{"compound": "cubic NbMo", "space_group": "Pm-3m", "method": "GGA-PBEsol", "near-Fermi-level density of states (DOS, window half-width ≈ 0.4 eV) [states/eV per atom]": 0.662, "G_VRH [GPa]": 89.93, "Hill-averaged Young's modulus [GPa]": 239.2, "highest Γ-point phonon frequency of the simulation cell [1/cm]": 259.0, "alloy formation energy referenced to the Im-3m phases of molybdenum and niobium [meV/atom]": -126.2, "Poisson's ratio (Hill)": 0.330}
{"compound": "monoclinic VCo4Ni3Si4", "space_group": "Pm", "method": "GGA-PBEsol", "near-Fermi-level density of states (DOS, window half-width ≈ 0.4 eV) [states/eV per atom]": 0.816}
{"compound": "4H-gold", "method": "TPSS", "remark": "doubtful", "near-Fermi-level density of states (DOS, window half-width ≈ 0.4 eV) [states/eV per atom]": 0.283}
{"compound": "W2C", "space_group": "Pbcn", "system": "neutral W interstitial, 24-atom cell", "method": "r²SCAN", "near-Fermi-level density of states (DOS, window half-width ≈ 0.4 eV) [states/eV per atom]": 0.424}
{"compound": "hexagonal ordered Ta0.5Nb0.5N", "space_group": "P-6m2", "system": "1/1 superlattice", "method": "RPBE", "near-Fermi-level density of states (DOS, window half-width ≈ 0.4 eV) [states/eV per atom]": 0.093}
{"compound": "cubic ordered Mo3Si0.5Ge0.5", "space_group": "Pm-3", "method": "GGA-PBEsol", "near-Fermi-level density of states (DOS, window half-width ≈ 0.4 eV) [states/eV per atom]": 0.492, "G_VRH [GPa]": 133.7, "Hill-averaged Young's modulus [GPa]": 343.1, "highest Γ-point phonon frequency of the simulation cell [1/cm]": 321.9, "energy of mixing ΔE_mix (reference states: Mo3Si and Mo3Ge, both in space group Pm-3n) [meV/atom]": 1.619, "Poisson's ratio (Hill)": 0.283}
{"compound": "monoclinic Ga3AlAs2Bi2", "space_group": "Pm", "system": "substitutional silicon on the gallium site (SiGa) (site 3 of 3), Si doping level: 16.7%", "method": "WC", "near-Fermi-level density of states (DOS, window half-width ≈ 0.4 eV) [states/eV per atom]": 0.178}
{"compound": "triclinic Hf2ZrTiN4", "space_group": "P-1", "method": "GGA-PBEsol", "near-Fermi-level density of states (DOS, window half-width ≈ 0.4 eV) [states/eV per atom]": 0.365}
{"compound": "AgAl3", "space_group": "Cmmm", "method": "r²SCAN", "near-Fermi-level density of states (DOS, window half-width ≈ 0.4 eV) [states/eV per atom]": 0.343}
{"compound": "monoclinic ordered Hf0.375Ti0.625N", "space_group": "P2/m", "system": "+3% equibiaxial strain in (001)", "method": "LDA", "near-Fermi-level density of states (DOS, window half-width ≈ 0.4 eV) [states/eV per atom]": 0.415}
{"compound": "hexagonal zirconium tribromide", "space_group": "P6_3/mcm", "system": "neutral interstitial boron (B_i), supercell size: 24 atoms", "method": "LDA", "near-Fermi-level density of states (DOS, window half-width ≈ 0.4 eV) [states/eV per atom]": 0.275}
{"compound": "trigonal TaW2MoN4", "space_group": "P-3m1", "system": "substitutional vanadium on the tantalum site, substitution level 1/4", "method": "r²SCAN", "near-Fermi-level density of states (DOS, window half-width ≈ 0.4 eV) [states/eV per atom]": 0.427}